Computed values

Compound	Symmetry	System	Functional	Remark	Result
SrCaY2In4	R-3m, No. 166	-	r2SCAN meta-GGA	metallic, and in good metals electrons carry most of the heat	bulk-to-shear modulus ratio 2.05; longitudinal wave velocity 3.74 km/s; shear-wave speed c_s 2.04 km/s; Debye velocity 2.27 km/s; Debye temperature 222 K; κ_L,min 0.47 W m-1 K-1
VS (vanadium monosulfide)	Cmcm, No. 63	-	r2SCAN meta-GGA	-	average linear CTE at 100 K 4.2 ppm/°C; average linear CTE at 200 K 8.6 ppm/°C; average linear CTE at 300 K 10.1 ppm/°C; average linear CTE at 400 K 10.7 ppm/°C; average linear CTE at 500 K 11.0 ppm/°C; average linear CTE at 700 K 11.3 ppm/°C
Zr2NiAl3	R-3m, No. 166	-	r2SCAN meta-GGA	-	magnetic moment 0.00 μB per atom
La2Cu2O5	Pbam, No. 55	(100) plane strained biaxially by +1.6%	r2SCAN meta-GGA	-	density of states within about 0.4 eV of the Fermi energy 0.237 states/eV per atom; strain energy per atom 3.739 meV per atom; average in-plane normal stress (+ tensile, − compressive) 3.032 GPa